Computed values

Compound & Symmetry & Functional & Result \\
\hline
Co$_{3}$Ni$_{5}$ & Cmmm & r2SCAN & elastic tensor component C$_{44}$ 137 GPa; elastic tensor component C$_{55}$ 174 GPa; elastic tensor component C$_{66}$ 144 GPa \\
SrCu$_{2}$S$_{4}$ & I4$_{1}$/a & PBEsol+DMFT & calculated bandgap 0.00 eV \\